Calculated properties

| Formula | Symmetry | Method | Result |
|---|---|---|---|
| α-Fe | - | revPBE | conventional cell volume 23.25 Å³; number of atoms in the cell 2 |
| Ca2Cu2SbAs | Imma | LDA | volume of the conventional unit cell 476.7 Å³; number of formula units Z 4; volume per atom 19.86 Å³ |